Computed values

With r2SCAN+U shifted to the HSE06 gap, we obtain for NaMoF4 (sodium molybdenum fluoride) [#14] a RI at 589 nm (7° from the c axis) of 1.54, a refractive index n for 589 nm light polarised nearly normal to the b–c plane of 1.55 and a real part of the refractive index for E ∥ b at 589 nm of 1.56.